DFT results

Task: estimate the diffusion Monte Carlo on cohesion (with LDA's fixed nodes, against r²SCAN+rVV10) result for As2Ba2Ca2O [I4/mmm].
Answer: DMC correction to the cohesive energy -0.32 eV per atom

Task: estimate the diffusion Monte Carlo on cohesion (with LDA's fixed nodes, against r²SCAN) result for Be2MgN2 [P-3m1].
Answer: DMC correction to the cohesive energy -0.21 eV per atom